When Ag2SeO3 (space group P21/c) is calculated with r2SCAN, the bulk over shear modulus is 5.41, the longitudinal sound speed is 2.95 km/s, the transverse sound speed is 1.14 km/s, the mean sound speed is 1.29 km/s, the Debye temperature is 157 K and the minimum lattice thermal conductivity is 0.49 W/(m K).
When tetragonal Ga4InRh5 (space group P4/mmm) is calculated with r2SCAN (remark: metallic, and in good metals electrons carry most of the heat), the bulk over shear modulus is 2.44, the longitudinal sound speed is 5.36 km/s, the transverse sound speed is 2.76 km/s, the mean sound speed is 3.09 km/s, the Debye temperature is 380 K and the minimum lattice thermal conductivity is 1.0 W/(m K).
We ran r2SCAN on monoclinic Nb2CrTe4 (space group C2/m) (remark: metallic, and in good metals electrons carry most of the heat) and found that its bulk over shear modulus is 1.80, its longitudinal sound speed is 3.90 km/s, its transverse sound speed is 2.20 km/s, its mean sound speed is 2.45 km/s, its Debye temperature is 251 K and its minimum lattice thermal conductivity is 0.55 W/(m K).
We ran r2SCAN+rVV10 on triclinic C34H30N2NiO12 (space group P-1) and found that its bulk over shear modulus is 2.05, its longitudinal sound speed is 5.03 km/s, its transverse sound speed is 2.73 km/s, its mean sound speed is 3.05 km/s, its Debye temperature is 428 K and its minimum lattice thermal conductivity is 1.3 W/(m K).
When monoclinic Mo2Zn3O9 (space group P2_1/m) is calculated with r2SCAN, the bulk over shear modulus is 1.84, the longitudinal sound speed is 4.53 km/s, the transverse sound speed is 2.54 km/s, the mean sound speed is 2.83 km/s, the Debye temperature is 345 K and the minimum lattice thermal conductivity is 0.89 W/(m K).
We ran r2SCAN on Ba7Ga10 (space group R-3m) (remark: metallic, and in good metals electrons carry most of the heat) and found that its bulk over shear modulus is 1.37, its longitudinal sound speed is 3.43 km/s, its transverse sound speed is 2.09 km/s, its mean sound speed is 2.31 km/s, its Debye temperature is 224 K and its minimum lattice thermal conductivity is 0.45 W/(m K).
We ran r2SCAN+rVV10 on monoclinic La5CaS6 (space group C2/m) (remark: metallic, and in good metals electrons carry most of the heat) and found that its bulk over shear modulus is 1.88, its longitudinal sound speed is 5.23 km/s, its transverse sound speed is 2.92 km/s, its mean sound speed is 3.25 km/s, its Debye temperature is 332 K and its minimum lattice thermal conductivity is 0.72 W/(m K).
We ran r2SCAN on B2 ZnTm (remark: metallic, and in good metals electrons carry most of the heat) and found that its bulk over shear modulus is 1.74, its longitudinal sound speed is 3.73 km/s, its transverse sound speed is 2.13 km/s, its mean sound speed is 2.37 km/s, its Debye temperature is 254 K and its minimum lattice thermal conductivity is 0.58 W/(m K).